SrTa2O6 [Pnma] by BLYP => cell volume (Z = 4) 501.5 Å³
Sc3Rh2Zn [P4/mmm] by MACE-MPA-0 (machine-learned potential) => cell volume V 104.5 Å³, number of formula units Z 1
InNiVBr6 [P312] by SevenNet-l3i5 (machine-learned potential) (remark: not the ground state; doubtful: it relaxed to a cell whose proportions differ from the given one's by over 8%) => cell volume V (Z = 1) 262.8 Å³
CuSbTe2 (copper antimony ditelluride) [Amm2] by mBEEF => cell volume 194.2 Å³, number of atoms in the cell 8, volume per atom 24.28 Å³
Li2Si [R-3m] by DFT (r2SCAN) => unit cell volume (hexagonal axes) 301.9 Å³, number of formula units Z 6
Cu15CdZnB15S32 [P1] by B3LYP => unit cell volume 979.2 Å³, number of atoms in the cell 64
Ba5Pd2H3 [C2/m] by DFT (r2SCAN) => unit cell volume 590.0 Å³, number of formula units Z 2
ZnSiAsSb [R3m] by DFT (PBE) => volume of the unit cell (hexagonal axes) 307.8 Å³, number of formula units Z 3
Li2SbOF5 [P3_1] by SevenNet-l3i5+D3(BJ) (machine-learned potential) => unit cell volume (27 atoms) 295.6 Å³, volume per atom 10.95 Å³
VO2F (vanadium dioxyfluoride) [Cc] by DFT (r2SCAN) => unit cell volume (16 atoms) 197.0 Å³
HgAt2 [P4_2/nmc] by optB86b-vdW => cell volume V (6 atoms) 259.8 Å³
RbK2NaCl4 [P2/m] by rSCAN => cell volume 240.3 Å³, number of formula units Z 1
Hf2GaC [R-3m] by DFT (r2SCAN) => cell volume V (hexagonal axes) 388.6 Å³, number of atoms in the cell 24
Na2Pt3P [R-3m] by DFT (r2SCAN) => volume of the unit cell (hexagonal axes) 293.8 Å³, number of formula units Z 3
BaAuSn [Imm2] by DFT (r2SCAN) (remark: doubtful: two programs disagree under PBEsol) => unit cell volume (12 atoms) 352.5 Å³
CoNiH2 [Pmma] by DFT (r2SCAN) => volume of the unit cell 50.72 Å³, number of formula units Z 2, volume per atom 6.340 Å³
Cs2GeAs2 [Ibam] by vdW-DF-cx => unit cell volume 718.2 Å³, number of atoms in the cell 20, volume per atom 35.91 Å³
Ge2BiSc3Te8 [Pm] by r2SCAN+rVV10 => volume of the conventional unit cell (Z = 1) 425.4 Å³, volume per atom 30.38 Å³
Sr2InN [Cmcm] by DFT (PBEsol) => unit-cell volume 402.9 Å³, number of formula units Z 4
Sc31GaO32(O2)16 [Cm] by DFT (r2SCAN) => cell volume 2016 Å³, number of atoms in the cell 192
Li2ZnSiTe4 [I-42m] by DFT (PBEsol) => unit cell volume 451.2 Å³, number of atoms in the cell 16
ZrTe2 (zirconium ditelluride) [P6_3/mmc] by PBE+D3(BJ) => unit-cell volume 176.9 Å³, number of formula units Z 2, volume per atom 29.49 Å³
RbAsF6 (rubidium hexafluoroarsenate) [R-3] by DFT (PBE) => cell volume V (hexagonal axes, 24 atoms) 402.0 Å³, volume per atom 16.75 Å³
AuGa3 [Pm-3n] by DFT (PBEsol) => unit cell volume 140.7 Å³, number of formula units Z 2, volume per atom 17.59 Å³